Calculated properties

With r²SCAN+rVV10, we obtain for SbTeI [R3m, rhombohedral] a density-of-states mass of the electrons of 0.39 mₑ, an electron mass in the lightest direction of 0.30 mₑ, an electron mass in the heaviest direction of 0.70 mₑ, an electrons' distance to the next band at their edge of 0.50 eV, a density-of-states mass of the holes of 1.43 mₑ and a hole mass in the lightest direction of 0.51 mₑ. With GGA-PBEsol, we obtain for MoAg₂ [Immm, orthorhombic] a Poisson's ratio (Hill average) of 0.390, a longitudinal speed of sound in a polycrystal of 4.524 km/s, a transverse speed of sound in a polycrystal of 1.919 km/s and an elastic Debye temperature of 255.9 K. Calculations on β-As₂Te₃ with r²SCAN+D4 yield a density of 6.21 g/cm³ and an energy above competing phases of 17 meV/atom. When As2Te3 (monoclinic, C2/m) is measured, the density is 6.25 g/cm³. Calculations on Ca₃ScPd₁₂Ge₂ [P2₁/m, monoclinic] with r²SCAN yield a density of 8.36 g/cm³, an energy above competing phases of 19 meV/atom and a states at Fermi level of 0.26 per eV per atom.